BaSrBiInO6 (P42/nnm) / r2SCAN / number of 5s electrons per indium atom in filled states: 0.5 / DOS-weighted average of E − E_VBM over occupied In 5s states: -5.22 eV / number of 5p electrons per indium atom in filled states: 0.7 / DOS-weighted average of E − E_VBM over occupied In 5p states: -2.95 eV / number of 2p electrons per oxygen atom in filled states: 5.1 / DOS-weighted average of E − E_VBM over occupied O 2p states: -1.49 eV
ordered Sn0.5Ge0.5O2 (Cmmm, #65) / r2SCAN / number of 4p electrons per germanium atom in filled states: 1.0 / DOS-weighted average of E − E_VBM over occupied Ge 4p states: -4.80 eV / number of 2p electrons per oxygen atom in filled states: 5.0 / DOS-weighted average of E − E_VBM over occupied O 2p states: -2.93 eV
YSc3 (Cmcm) / r2SCAN / number of 4d electrons per yttrium atom in filled states: 2.3 / DOS-weighted average of E − EF over occupied Y 4d states: -1.11 eV / number of 3d electrons per scandium atom in filled states: 1.8 / DOS-weighted average of E − EF over occupied Sc 3d states: -0.92 eV
CaYAu3 (Cmcm, #63) / r2SCAN / number of 4d electrons per yttrium atom in filled states: 2.0 / DOS-weighted average of E − EF over occupied Y 4d states: -2.83 eV / number of 5d electrons per gold atom in filled states: 9.7 / DOS-weighted average of E − EF over occupied Au 5d states: -4.77 eV
Sc4InSnN2 (P-6m2, #187) / r2SCAN / number of 3d electrons per scandium atom in filled states: 1.7 / DOS-weighted average of E − EF over occupied Sc 3d states: -2.45 eV / number of 5s electrons per indium atom in filled states: 1.2 / DOS-weighted average of E − EF over occupied In 5s states: -5.15 eV / number of 5p electrons per indium atom in filled states: 2.3 / DOS-weighted average of E − EF over occupied In 5p states: -2.20 eV
In3TeI7 (P3m1, #156) / r²SCAN+rVV10 / number of 5s electrons per indium atom in filled states: 1.1 / DOS-weighted average of E − E_VBM over occupied In 5s states: -5.40 eV / number of 5p electrons per indium atom in filled states: 1.7 / number of 5s electrons per tellurium atom in filled states: 1.7 / DOS-weighted average of E − E_VBM over occupied Te 5s states: -9.88 eV / number of 5p electrons per tellurium atom in filled states: 4.2
Na2Cr2AsS6 (C2/m) / r2SCAN / number of 3d electrons per chromium atom in filled states: 4.7 / DOS-weighted average of E − E_VBM over occupied Cr 3d states: -2.29 eV / number of 4s electrons per arsenic atom in filled states: 1.8 / DOS-weighted average of E − E_VBM over occupied As 4s states: -10.69 eV / number of 4p electrons per arsenic atom in filled states: 2.6 / number of 3p electrons per sulfur atom in filled states: 4.7
HfH2S (R3m, #160) / r2SCAN / number of 5d electrons per hafnium atom in filled states: 2.9 / number of 1s electrons per hydrogen atom in filled states: 1.1 / DOS-weighted average of E − E_VBM over occupied H 1s states: -5.81 eV / number of 3p electrons per sulfur atom in filled states: 4.6 / DOS-weighted average of E − E_VBM over occupied S 3p states: -3.98 eV
MnAlGeO5 (Pnnm, #58) / r²SCAN+U / number of 4p electrons per germanium atom in filled states: 1.0 / DOS-weighted average of E − E_VBM over occupied Ge 4p states: -4.97 eV / number of 2p electrons per oxygen atom in filled states: 5.1 / DOS-weighted average of E − E_VBM over occupied O 2p states: -3.32 eV
La2Ni5Cu5 (Pmmm, #47) / r2SCAN / number of 5d electrons per lanthanum atom in filled states: 2.5 / DOS-weighted average of E − EF over occupied La 5d states: -3.02 eV / number of 4f electrons per lanthanum atom in filled states: 0.2 / DOS-weighted average of E − EF over occupied La 4f states: -2.11 eV / number of 3d electrons per nickel atom in filled states: 8.9 / DOS-weighted average of E − EF over occupied Ni 3d states: -1.59 eV
C14H16N2O2S4 (P21/c) / r²SCAN+rVV10 / number of 2p electrons per carbon atom in filled states: 2.7 / DOS-weighted average of E − E_VBM over occupied C 2p states: -5.34 eV / number of 1s electrons per hydrogen atom in filled states: 0.7 / DOS-weighted average of E − E_VBM over occupied H 1s states: -6.05 eV / number of 2p electrons per oxygen atom in filled states: 4.6 / DOS-weighted average of E − E_VBM over occupied O 2p states: -3.87 eV
Sr5Cu2N4 (P4/ncc, #130) / r2SCAN / number of 3d electrons per copper atom in filled states: 9.5 / DOS-weighted average of E − E_VBM over occupied Cu 3d states: -2.70 eV / number of 2p electrons per nitrogen atom in filled states: 4.7 / DOS-weighted average of E − E_VBM over occupied N 2p states: -1.69 eV
Ag3SbTe4 (Pmn2_1, #31) / r²SCAN+rVV10 / number of 4d electrons per silver atom in filled states: 9.9 / DOS-weighted average of E − EF over occupied Ag 4d states: -4.26 eV / number of 5s electrons per antimony atom in filled states: 1.6 / DOS-weighted average of E − EF over occupied Sb 5s states: -10.70 eV / number of 5p electrons per antimony atom in filled states: 2.9 / number of 5s electrons per tellurium atom in filled states: 1.8
BiAuO2 (P2_1/m, #11) / r2SCAN / number of 6s electrons per bismuth atom in filled states: 1.8 / DOS-weighted average of E − E_VBM over occupied Bi 6s states: -9.08 eV / number of 6p electrons per bismuth atom in filled states: 1.4 / DOS-weighted average of E − E_VBM over occupied Bi 6p states: -4.25 eV / number of 5d electrons per gold atom in filled states: 9.5 / DOS-weighted average of E − E_VBM over occupied Au 5d states: -2.78 eV
La3PdAu2Hg2In (Amm2, #38) / r2SCAN / number of 5d electrons per lanthanum atom in filled states: 2.3 / DOS-weighted average of E − EF over occupied La 5d states: -2.38 eV / number of 4f electrons per lanthanum atom in filled states: 0.2 / DOS-weighted average of E − EF over occupied La 4f states: -1.85 eV / number of 4d electrons per palladium atom in filled states: 9.4 / DOS-weighted average of E − EF over occupied Pd 4d states: -2.92 eV
Th2RuPt3Si4 (P-4m2, #115) / r2SCAN / number of 5d electrons per platinum atom in filled states: 8.8 / DOS-weighted average of E − EF over occupied Pt 5d states: -4.80 eV / number of 3p electrons per silicon atom in filled states: 2.7 / DOS-weighted average of E − EF over occupied Si 3p states: -4.11 eV
Ba2MnInTe5 (Cmc2_1, #36) / r²SCAN+rVV10 / number of 5p electrons per barium atom in filled states: 6.0 / DOS-weighted average of E − EF over occupied Ba 5p states: -13.05 eV / number of 3d electrons per manganese atom in filled states: 5.4 / DOS-weighted average of E − EF over occupied Mn 3d states: -3.27 eV / number of 5s electrons per indium atom in filled states: 1.1 / DOS-weighted average of E − EF over occupied In 5s states: -6.00 eV
GdHTe (P-6m2, #187) / r2SCAN / number of 5d electrons per gadolinium atom in filled states: 2.1 / number of 4f electrons per gadolinium atom in filled states: 7.1 / DOS-weighted average of E − E_VBM over occupied Gd 4f states: -4.77 eV / number of 1s electrons per hydrogen atom in filled states: 1.2 / DOS-weighted average of E − E_VBM over occupied H 1s states: -3.09 eV / number of 5s electrons per tellurium atom in filled states: 1.6
Ca3TeSe2 (Immm, #71) / r²SCAN+rVV10 / number of 5s electrons per tellurium atom in filled states: 1.8 / DOS-weighted average of E − E_VBM over occupied Te 5s states: -10.07 eV / number of 5p electrons per tellurium atom in filled states: 5.4 / DOS-weighted average of E − E_VBM over occupied Te 5p states: -1.57 eV / number of 4p electrons per selenium atom in filled states: 5.4 / DOS-weighted average of E − E_VBM over occupied Se 4p states: -1.91 eV
Zr4Zn3In (P4/mmm, #123) / r2SCAN / number of 5p electrons per indium atom in filled states: 2.3 / DOS-weighted average of E − EF over occupied In 5p states: -2.89 eV
C19H3Cl9N2S2 (P-1, #2) / r²SCAN+rVV10 / number of 2p electrons per carbon atom in filled states: 2.5 / DOS-weighted average of E − E_VBM over occupied C 2p states: -5.55 eV / number of 1s electrons per hydrogen atom in filled states: 0.6 / DOS-weighted average of E − E_VBM over occupied H 1s states: -5.15 eV / number of 2p electrons per nitrogen atom in filled states: 3.3 / DOS-weighted average of E − E_VBM over occupied N 2p states: -3.92 eV
Zr3Cu4Al2 (C2/m) / r2SCAN / number of 4d electrons per zirconium atom in filled states: 3.1 / DOS-weighted average of E − EF over occupied Zr 4d states: -2.01 eV / number of 3d electrons per copper atom in filled states: 9.6 / DOS-weighted average of E − EF over occupied Cu 3d states: -3.35 eV / number of 3p electrons per aluminum atom in filled states: 2.7 / DOS-weighted average of E − EF over occupied Al 3p states: -2.47 eV
Ba9Ca3La4Fe8O30 (P1, #1) / r²SCAN+U / number of 3d electrons per iron atom in filled states: 5.8 / DOS-weighted average of E − E_VBM over occupied Fe 3d states: -5.02 eV / number of 2p electrons per oxygen atom in filled states: 5.2 / DOS-weighted average of E − E_VBM over occupied O 2p states: -2.06 eV
CaReO4Cl·2H2O (Cmcm, #63) / r2SCAN / number of 3p electrons per chlorine atom in filled states: 5.6 / DOS-weighted average of E − E_VBM over occupied Cl 3p states: -0.28 eV
Cu6OF11 (P1) / r2SCAN / number of 3d electrons per copper atom in filled states: 9.1 / DOS-weighted average of E − E_VBM over occupied Cu 3d states: -2.31 eV / number of 2p electrons per oxygen atom in filled states: 5.0 / DOS-weighted average of E − E_VBM over occupied O 2p states: -2.65 eV / number of 2p electrons per fluorine atom in filled states: 5.7 / DOS-weighted average of E − E_VBM over occupied F 2p states: -4.47 eV
ScMgCu10 (Pmmm, #47) / r2SCAN / number of 3d electrons per scandium atom in filled states: 1.8 / DOS-weighted average of E − EF over occupied Sc 3d states: -2.45 eV / number of 3d electrons per copper atom in filled states: 9.8 / DOS-weighted average of E − EF over occupied Cu 3d states: -3.22 eV
Ce2PuN4 (Pbam) / r2SCAN / number of 5d electrons per cerium atom in filled states: 1.6 / DOS-weighted average of E − E_VBM over occupied Ce 5d states: -3.15 eV / number of 4f electrons per cerium atom in filled states: 0.9 / DOS-weighted average of E − E_VBM over occupied Ce 4f states: -1.83 eV / number of 6d electrons per plutonium atom in filled states: 1.6 / DOS-weighted average of E − E_VBM over occupied Pu 6d states: -3.25 eV
Mg3Ni2Si4 (C2/m, #12) / r2SCAN / number of 3d electrons per nickel atom in filled states: 9.0 / DOS-weighted average of E − EF over occupied Ni 3d states: -2.71 eV / number of 3p electrons per silicon atom in filled states: 3.4 / DOS-weighted average of E − EF over occupied Si 3p states: -3.93 eV
K2RuOs3O12 (C2) / r2SCAN / number of 3p electrons per potassium atom in filled states: 6.0 / DOS-weighted average of E − EF over occupied K 3p states: -13.55 eV / number of 4d electrons per ruthenium atom in filled states: 5.7 / DOS-weighted average of E − EF over occupied Ru 4d states: -4.17 eV / number of 5d electrons per osmium atom in filled states: 5.1 / DOS-weighted average of E − EF over occupied Os 5d states: -5.32 eV
La3Pd4Ga4 (Immm, #71) / r2SCAN / number of 4s electrons per gallium atom in filled states: 1.2 / DOS-weighted average of E − EF over occupied Ga 4s states: -6.48 eV / number of 4p electrons per gallium atom in filled states: 2.1 / DOS-weighted average of E − EF over occupied Ga 4p states: -2.27 eV
In2Sn7 (P-31m, #162) / r2SCAN / number of 5p electrons per tin atom in filled states: 2.2 / DOS-weighted average of E − EF over occupied Sn 5p states: -3.30 eV
AsI (C2/m, #12) / r²SCAN+rVV10 / number of 4s electrons per arsenic atom in filled states: 1.9 / DOS-weighted average of E − E_VBM over occupied As 4s states: -10.28 eV / number of 4p electrons per arsenic atom in filled states: 3.0 / number of 5p electrons per iodine atom in filled states: 5.1 / DOS-weighted average of E − E_VBM over occupied I 5p states: -2.58 eV